crystal; symmetry; case; theory; remark; result
CsAgOsCl6; C2; -; HSE06; -; computed smallest direct gap 1.58 eV
Ni7Au; Fm-3m, cubic; -; r2SCAN; -; on-site magnetic moment m_Au 0.12 μB
W6Mo2Cr; Fmmm, orthorhombic; -; r2SCAN; -; ΔEf 0.07 eV atom⁻¹
Ni2Sc2O7(110) surface; Fd-3m, cubic; top layer a half-occupied layer of O, then a half-occupied layer of NiSc, a half-occupied layer of O and NiScO3, from the bulk band edges; HSE06; -; valence band maximum below the vacuum level 7.51 eV
amorphous Ge–Te–Se (27 at.% Ge, 28 at.% Te and 45 at.% Se); -; -; r2SCAN+rVV10; a learned potential made the glass; "cv (harmonic, 500 K) 0.270 J g⁻¹ K⁻¹; cv (harmonic, 600 K) 0.271 J g⁻¹ K⁻¹"
amorphous tin gallium oxide (Ga/(Sn+Ga) = 0.24); -; -; r2SCAN+rVV10; a learned potential made the glass; "density (d) 6.347 g cm⁻³; E-modulus 133.629 GPa; mean cation coordination number 5.652; average nearest-neighbor bond length 2.035 Å; energy of formation from the elements -1.791 eV atom⁻¹"
Cr6InSi; Pm-3; +2% biaxial strain in the (001) plane; PET-OMat-S (machine-learned potential); -; "E(ε) − E(0) 9.638 meV per atom; average in-plane normal stress (+ tensile, − compressive) 5.866 GPa"
Ba5SrAu4; C2/m; -; r2SCAN; -; "shortest Ba–Au distance 3.22 Å; shortest Sr–Au distance 3.27 Å"
Na2YAcF8; I-4m2, tetragonal; -; r2SCAN shifted to the HSE06 gap; -; "real part of the refractive index at 589 nm with the electric field perpendicular to c 1.47; refractive index along the c axis at 589 nm 1.48"
Ni3Sn-type ZrNi3; -; neutral nickel vacancy (VNi), Ni-rich; r2SCAN; -; formation energy 1.60 eV
AgZrSi2O7; C2, monoclinic; -; r2SCAN; -; me* 7.80 m_0
LiHgBr3; C2/m; -; optB88-vdW; -; me* 0.36 m_0
ZrTaSn; P4/nmm, tetragonal; -; r2SCAN; -; "Im ε_inter at ħω = 0.5 eV 49; Im ε_inter at ħω = 0.75 eV 38; Im ε_inter at ħω = 1 eV 32; Im ε_inter at ħω = 1.25 eV 28; Im ε_inter at ħω = 1.5 eV 22; Im ε_inter at ħω = 2 eV 18"
VSb2F8; C2/c, monoclinic; -; HSE06; -; magnitude of the largest V magnetic moment within atomic spheres 2.27 μB
Ba4P2O; Cmce, orthorhombic; Ba 3d5/2 XPS peak; HSE06; -; BE relative to the VBM 775.25 eV
amorphous Ge40Se40Te20; -; -; r2SCAN with HSE06's shift; a learned potential made the glass; n(1550 nm) 3.417
beta-silicon triboride; -; carbon-for-silicon substitution (CSi), site 8i at 0.23 0.25 0.56; r2SCAN with HSE06 band edges; -; "N_unpaired (q = 0) 0.00; N_unpaired (q = -1) 1"
Ti6CON; P4_2nm, tetragonal; -; r2SCAN; -; "unscreened plasma energy of the conduction electrons 3.17 eV; minimum unscreened plasma energy over polarizations 2.49 eV; energy of the lowest plasmon mode 14.95 eV; absorptance averaged over the solar spectrum in the opaque limit 47 %; luminous transmittance T_lum for a 10 nm thin film 24 %; hyperbolic bandwidth 0.00 eV"
SrNiN3; C2/m, monoclinic; -; r2SCAN; -; "mean Sr Bader volume 19.4 Å3; mean Ni Bader volume 15.9 Å3; mean N Bader volume 16.3 Å3"
SrTcPH; P4/nmm, tetragonal; -; r2SCAN; -; "principal component of the electric field gradient at the strontium site -1.66 ×10²¹ V/m²; EFG asymmetry parameter η at the Sr site 0.00; magnitude of the Sr quadrupole coupling constant 12.2 MHz; maximum strontium nuclear quadrupole resonance (NQR) frequency 2.04 MHz; principal component of the electric field gradient at the technetium site 7.70 ×10²¹ V/m²; EFG asymmetry parameter η at the Tc site 0.00"
Ba2BiFeO6; Fm-3m; -; r2SCAN+U; -; "pressure derivative of the band gap 25.5 meV/GPa; computed dE_g/d ln V -3.60 eV; computed direct-gap volume deformation potential aV -3.60 eV; logarithmic derivative of the magnetic moment with respect to volume 0.02; bulk modulus 141 GPa"
Hf3N; P6322; -; PBEsol with spin–orbit coupling; -; "plasma energy ħω_p along a 1.6 eV; Drude plasma energy ħω_p in the c direction 2.8 eV"
amorphous Sm0.7B0.3O1.5 on GaN; -; -; r2SCAN with hybrid band edges; "a learned potential made the glass; this method failed a lab check: barrier for electrons; 4f levels left out"; conduction-band offset (Sm0.7B0.3O1.5 minus GaN) 1.874 eV
Zr4Co7Si6; Im-3m, cubic; -; r2SCAN; -; computed energy gap 0.00 eV